Simulation summary

compound; symmetry; system; theory; remark; result
wurtzite AlN; P63mc; Ge on Al's site next to interstitial N; hybrid DFT (HSE06); "the host may rearrange around Ge_Al–N_i(-4); Ge_Al–N_i(-4) may not be converged"; binding energy (positive if they attract) (Fermi level at the conduction band's bottom) 0.54 eV
monoclinic hafnium oxide; -; Lu_Hf-S_O complex; hybrid DFT (HSE06); a level of Lu_Hf–S_O may be missing; "binding energy (positive if they attract) (Lu_Hf(-1) + S_O(+4) → Lu_Hf–S_O(+3)) 1.24 eV; binding energy (positive if they attract) (Lu_Hf(-1) + S_O(+2) → Lu_Hf–S_O(+1)) 0.76 eV; binding energy (positive if they attract) (Lu_Hf(-1) + S_O(0) → Lu_Hf–S_O(-1)) 0.19 eV"